Simulation summary

crystal	space group	functional	result
Ga6PAs5	Cm	GFN1-xTB (tight binding)	unit cell volume 570.6 Å³; number of atoms in the cell 24; volume per atom 23.77 Å³
AlGa	P3m1	r2SCAN+rVV10	unit cell volume 66.36 Å³; number of formula units Z 2
K6BiAs	P4/mmm	DFT (PBEsol)	unit cell volume (Z = 1) 282.0 Å³; volume per atom 35.26 Å³
WMoSe6	Amm2	BEEF-vdW	unit cell volume 426.3 Å³; number of atoms in the cell 16
stannite SnZnCu2Se4	-	DFT-LDA	unit cell volume 357.3 Å³; number of atoms in the cell 16; volume per atom 22.33 Å³
Ga2InGe	P4/mmm	WC	unit cell volume (Z = 1) 79.92 Å³
LiAlSe2	I-42d	PET-OMAD-S (machine-learned potential)	unit cell volume 366.2 Å³; number of formula units Z 4
La2O2Te	P-3m1	r2SCAN+rVV10	unit cell volume 111.9 Å³; number of atoms in the cell 5
Nb4CN3	P-6m2	MACE-MPA-0 (machine-learned potential)	unit cell volume 88.56 Å³; number of atoms in the cell 8
SnTi	Pnma	r2SCAN meta-GGA	unit cell volume 161.4 Å³; number of atoms in the cell 8; volume per atom 20.18 Å³
CdP4	P21/c	vdW-DF2	unit cell volume 229.9 Å³; number of atoms in the cell 10
Mg3CaSi2	Pn-3m	r2SCAN meta-GGA	unit cell volume 285.5 Å³; number of formula units Z 2